Computed values

| Compound | Symmetry | Case | Method | Remark | net spin moment [μB per atom] |
|---|---|---|---|---|---|
| CoSb2O3Br2 | P-1, No. 2 | sheet, thickness of 2 layers | r²SCAN+rVV10 | not the ground state | 0.4 |
| Hf5Fe3 | P4/mmm | - | DFT (r2SCAN) | - | 0.5 |